Computed values

Cu8SeO3 (F-43m); PBEsol; mean electron mass 0.67 m_e
TaIrSr2O6 (C2/m, no. 12); r2SCAN; field gradient Vzz (Sr) -2.62 ×10²¹ V/m²; field gradient's asymmetry (Sr) 0.58; quadrupole coupling size (Sr) 19.3 MHz; highest NQR line (Sr) 3.13 MHz; field gradient's asymmetry (Ta) 0.21
ZnLa2Si (Amm2, no. 38); HSE12; density of states within about 0.2 eV of the Fermi level 0.549 states/eV per atom; mean Fermi velocity 2.771 10⁵ m/s
Al2Ag2Te3S (C2, no. 5); r2SCAN+rVV10; field gradient Vzz (Ag) 3.95 ×10²¹ V/m²; field gradient's asymmetry (Ag) 0.57; field gradient Vzz (Al) -0.43 ×10²¹ V/m²; field gradient's asymmetry (Al) 0.25; quadrupole coupling size (Al) 1.51 MHz; highest NQR line (Al) 0.447 MHz
PdNiPb2O6 (R3, no. 146); r2SCAN+U; energy above hull 84 meV/atom; density 9.02 g/cm³; formation energy with spin-orbit coupling -0.905 eV/atom
MgLa2O4 (Cmce, no. 64); HSE06; calculated band gap 4.67 eV
clathrate-II Na2RbGe17; r2SCAN; permittivity at 633 nm (ε1) 13; permittivity at 633 nm (ε2) 2.8
R-3m B6As(10-11) on Fm-3m CaTe(100); r2SCAN+rVV10 with HSE06 band edges; valence offset (film less substrate) 0.174 eV; conduction offset (film less substrate) 1.54 eV